DFT results

| Compound | Symmetry | Case | Theory | Remark | Result |
|---|---|---|---|---|---|
| AgVF6 | C2/m | (100) surface, 7.8 Å film | HSEsol+SOC | - | calculated Eg^dir 2.271 eV |
| CdI2-type VCl2 | - | at T = 300 K | r²SCAN+U+rVV10 | - | frequency below which phonons contribute 50% of κL in 100 nm grains 86 1/cm; frequency below which phonons contribute 90% of κL in 100 nm grains 147 1/cm |
| θ-CuAl2 | #140 | Mn as a dilute alloying solute | r²SCAN | it replaces Cu; with a chemical potential of -0.48 eV for the replaced atom | heat of solution with respect to the pure elemental solute -0.07 eV |
| Na4LiI5 | R-3m | - | r²SCAN | - | calculated Eg^dir 4.523 eV |